Simulation summary

With optB88-vdW, we obtain for orthorhombic magnesium sesquicarbide (Mg2C3) (space group Pnnm) a unit cell volume (10 atoms) of 125.7 Å³.

Calculations on tetragonal ZnAl2GeN4 (space group I-4) with r²SCAN+rVV10 yield a unit cell volume of 172.5 Å³, a number of formula units Z of 2 and a volume per atom of 10.78 Å³.

With PET-OMAD-S (machine-learned potential), we obtain for cubic PbTiS3 (space group Pm-3m) a unit cell volume (Z = 1) of 104.1 Å³.

With r²SCAN+rVV10, we obtain for monoclinic Ag2Sb2MnTe6 (space group C2/m) a unit cell volume (Z = 2) of 619.5 Å³.

With DFT-PBE, we obtain for hexagonal ordered MnSe0.5Te0.5 (space group P-6m2) a unit cell volume (4 atoms) of 84.41 Å³.

Calculations on tetragonal Sc4Bi2O (space group I4/mmm) with r²SCAN+rVV10 yield a unit cell volume (Z = 2) of 291.6 Å³ and a volume per atom of 20.83 Å³.

Calculations on I (space group I4/mmm) with r²SCAN+D3(BJ) yield a unit cell volume (2 atoms) of 76.94 Å³ and a volume per atom of 38.47 Å³.

Calculations on cubic Bi4Pd6O19 (space group I23) with DFT-r2SCAN yield a unit cell volume (Z = 2) of 700.1 Å³.

Calculations on orthorhombic silver thioarsenate (Ag3AsS4) (space group Pmn2_1) with r²SCAN+rVV10 yield a unit cell volume (16 atoms) of 348.8 Å³.

Calculations on C15 ZrCr2 (space group Fd-3m) with optB86b-vdW yield a unit cell volume of 355.7 Å³, a number of formula units Z of 8 and a volume per atom of 14.82 Å³.

With SOGGA, we obtain for BaCoAsO6 (space group P312) a unit cell volume of 119.0 Å³ and a number of atoms in the cell of 9.

Calculations on monoclinic Mg2HgIn2Pb (space group Pm) with MACE-MPA-0 (machine-learned potential) yield a unit cell volume (12 atoms) of 305.1 Å³.

With GFN1-xTB (tight binding), we obtain for rock-salt gallium(III) arsenide (space group Fm-3m) a unit cell volume (8 atoms) of 156.8 Å³ and a volume per atom of 19.60 Å³.

Calculations on LaGaN2 (space group P3121) with HSEsol yield a unit cell volume of 177.4 Å³, a number of atoms in the cell of 12 and a volume per atom of 14.78 Å³.

Calculations on orthorhombic TiNiB2 (space group Cmcm) with DFT-r2SCAN yield a unit cell volume of 145.4 Å³ and a number of formula units Z of 4.

Calculations on triclinic LuSc22MoSe24S24 (space group P1) with DFT-r2SCAN yield a unit cell volume of 1549 Å³ and a number of formula units Z of 1.

With DFT-PBEsol, we obtain for tetragonal CrMn2Si (space group P4/mmm) a unit cell volume of 42.51 Å³ and a number of atoms in the cell of 4.

Calculations on GeSi5N8 (space group I-4) with DFT-PBE yield a unit cell volume of 281.3 Å³ and a number of formula units Z of 2.

With DFT-r2SCAN, we obtain for Zr4PtCu (space group Cmmm) a unit cell volume of 236.8 Å³ and a number of atoms in the cell of 12.

Calculations on tetragonal AgCu2PSe4 (space group P-42m) with MACE-MPA-0 (machine-learned potential) yield a unit cell volume (8 atoms) of 229.4 Å³.

Calculations on monoclinic ZrTi2C (space group P2/m) with DFT-r2SCAN yield a unit cell volume (Z = 20) of 1258 Å³.

Calculations on orthorhombic Mn23B2C4 (space group Imm2) with DFT-PBE yield a unit cell volume (58 atoms) of 564.3 Å³ and a volume per atom of 9.730 Å³.

With DFT-r2SCAN, we obtain for ScRuSn2 (space group Immm) a unit cell volume of 958.6 Å³ and a number of atoms in the cell of 48.

Calculations on In2CdF4 (space group I4/mmm) with CHGNet 0.3.0 (machine-learned potential) yield a unit cell volume of 270.0 Å³ and a number of formula units Z of 2.

Calculations on tetragonal SrNi4Si4 (space group I4/m) with DFT-r2SCAN yield a unit cell volume of 262.6 Å³ and a number of formula units Z of 2.

With DFT-PBEsol, we obtain for cubic Sc2AgIn (space group Fm-3m) a unit cell volume of 329.1 Å³ and a number of atoms in the cell of 16.

With DFT-PBEsol, we obtain for rhombohedral Al2PAs (space group R3m) a unit cell volume (hexagonal axes) of 259.9 Å³ and a number of formula units Z of 3.

With DFT-r2SCAN, we obtain for Ca2In2O5 (space group Pnma) a unit cell volume (Z = 4) of 510.8 Å³ and a volume per atom of 14.19 Å³.

With EAM (force field), we obtain for Cu4Al3 (space group R3) a unit cell volume (hexagonal axes) of 298.8 Å³, a number of atoms in the cell of 21 and a volume per atom of 14.23 Å³.

Calculations on NbMnP (space group Pnma) with DFT-PBE yield a unit cell volume (Z = 4) of 157.7 Å³.

Calculations on CrRu2Zn (space group P4/mmm) with DFT-r2SCAN yield a unit cell volume of 51.85 Å³, a number of formula units Z of 1 and a volume per atom of 12.96 Å³.

Calculations on YNi4InAl2 (space group R-3m) with DFT-PBEsol yield a unit cell volume (hexagonal axes) of 366.6 Å³, a number of atoms in the cell of 24 and a volume per atom of 15.28 Å³.